Simulation summary

r²SCAN predicts that Au2MgF8 (P21/c) has a rms displacement along one axis at 298 K (Mg) of 0.109 Å, a rms displacement along one axis at 298 K (Au) of 0.105 Å and a rms displacement along one axis at 298 K (F) of 0.141 Å.

r²SCAN predicts that olivine-type YNaGeO4 has a rms displacement along one axis at 298 K (Na) of 0.109 Å, a rms displacement along one axis at 298 K (Y) of 0.070 Å, a rms displacement along one axis at 298 K (Ge) of 0.070 Å and a rms displacement along one axis at 298 K (O) of 0.089 Å.

r²SCAN predicts that Y2CaSi2S8 (Cc) has a rms displacement along one axis at 298 K (Ca) of 0.138 Å, a rms displacement along one axis at 298 K (Y) of 0.112 Å, a rms displacement along one axis at 298 K (Si) of 0.107 Å and a rms displacement along one axis at 298 K (S) of 0.120 Å.

r²SCAN predicts that ScHfTaO6 (P42nm) has a rms displacement along one axis at 298 K (Sc) of 0.066 Å, a rms displacement along one axis at 298 K (Hf) of 0.061 Å, a rms displacement along one axis at 298 K (Ta) of 0.057 Å and a rms displacement along one axis at 298 K (O) of 0.074 Å.

r²SCAN gives Ba3Sn2O7 (I4/mmm) a rms displacement along one axis at 298 K (Ba) of 0.077 Å, a rms displacement along one axis at 298 K (Sn) of 0.054 Å and a rms displacement along one axis at 298 K (O) of 0.092 Å.

r²SCAN predicts that beta-calcium nitride has a rms displacement along one axis at 298 K (Ca) of 0.087 Å and a rms displacement along one axis at 298 K (N) of 0.091 Å.

r²SCAN gives perovskite GaYO3 (Pnma) a rms displacement along one axis at 298 K (Y) of 0.065 Å, a rms displacement along one axis at 298 K (Ga) of 0.059 Å and a rms displacement along one axis at 298 K (O) of 0.072 Å.

r²SCAN predicts that Hf2K5F13 (C2/m) has a rms displacement along one axis at 298 K (K) of 0.130 Å, a rms displacement along one axis at 298 K (Hf) of 0.096 Å and a rms displacement along one axis at 298 K (F) of 0.140 Å.

r²SCAN gives tetragonal yttrium oxyfluoride (P4/nmm) a rms displacement along one axis at 298 K (Y) of 0.066 Å, a rms displacement along one axis at 298 K (O) of 0.075 Å and a rms displacement along one axis at 298 K (F) of 0.107 Å.

r²SCAN predicts that ScYTeO6 (P-31c) has a rms displacement along one axis at 298 K (Y) of 0.069 Å, a rms displacement along one axis at 298 K (Sc) of 0.072 Å, a rms displacement along one axis at 298 K (Te) of 0.056 Å and a rms displacement along one axis at 298 K (O) of 0.079 Å.

r²SCAN gives Sr3Ga3Ge2TaO14 (P321) a rms displacement along one axis at 298 K (Sr) of 0.087 Å, a rms displacement along one axis at 298 K (Ga) of 0.075 Å, a rms displacement along one axis at 298 K (Ge) of 0.074 Å, a rms displacement along one axis at 298 K (Ta) of 0.070 Å and a rms displacement along one axis at 298 K (O) of 0.098 Å.

r²SCAN gives SnGeMoO6 (P42nm) a rms displacement along one axis at 298 K (Sn) of 0.054 Å, a rms displacement along one axis at 298 K (Ge) of 0.055 Å, a rms displacement along one axis at 298 K (Mo) of 0.052 Å and a rms displacement along one axis at 298 K (O) of 0.070 Å.